First-principles data

r2SCAN+rVV10 run on C26H20MnN10O4S2 in P-1 finished: net moment = 0.08 μB per atom
DFT-r2SCAN run on ThV2Si2C in P4/mmm finished: net moment = 0.00 μB per atom
r2SCAN+U+rVV10 run on NaCdVCl6 in P-31c finished: net moment = 0.00 μB per atom
DFT-r2SCAN run on Al8Sn in I4/mmm finished: net moment = 0.00 μB per atom
DFT-HSE06 run on ordered InAs0.5P0.5 in P-4m2 finished: net moment = 0.00 μB per atom
DFT (LDA) run on NiCoSe2 in R-3m finished: net moment = 0.13 μB per atom
DFT-r2SCAN run on Mg6Bi3As in P-3m1 finished: net moment = 0.00 μB per atom
HSE06+D3 run on Sn11TeS24 in R-3 finished: net moment = 0.00 μB per atom